Calculated properties

When a F-on-S substitution in InSbS₃ in Pnma, No. 62 (4c site (0.31, 0.25, 0.21), most favorable growth conditions for this defect) is calculated with r²SCAN+rVV10 with HSE06 band edges (remark: further charges may be stable), the defect formation energy with E_F halfway between the VBM and CBM is 0.45 eV.
When a P-on-C substitution in 8H-silicon carbide in P6₃mc, No. 186 (growth environment in which the defect forms most readily, lattice site 2b (1/3, 2/3, 0.47)) is calculated with r²SCAN with HSE06 band edges, the defect formation energy with E_F halfway between the VBM and CBM is 1.23 eV.